Simulation summary

Formula	Space group	Functional	Result
copper scandium fluoride CuScF4	R-3m, no. 166	PBE	unit cell volume (hexagonal axes) 220.6 Å³; number of atoms in the cell 18; volume per atom 12.26 Å³
Ga1 Ge1 Te1	R-3m, no. 166	r2SCAN+rVV10	cell volume (hexagonal axes, 18 atoms) 498.1 Å³
Cm6IrCl11	C2/m	r2SCAN+rVV10	volume of the conventional unit cell (36 atoms) 917.3 Å³
lithium iridium selenide LiIrSe2	P-3m1, no. 164	PBEsol	unit-cell volume (4 atoms) 70.82 Å³
barium strontium tin oxide BaSr2Sn3O9	P-3m1, no. 164	PET-OMat-S (machine-learned potential)	unit-cell volume (Z = 1) 212.7 Å³
lithium yttrium copper arsenide LiYCu2As2	P-3m1, no. 164	r2SCAN+U	conventional cell volume 99.00 Å³; number of atoms in the cell 6
scandium aluminum indium nitride ScAl4InN6	C2/m, no. 12	r2SCAN	cell volume V 230.7 Å³; number of formula units Z 2; volume per atom 9.614 Å³
Al1 As3 In4 Sb2	C2, no. 5	PBEsol	cell volume V 589.9 Å³; number of formula units Z 2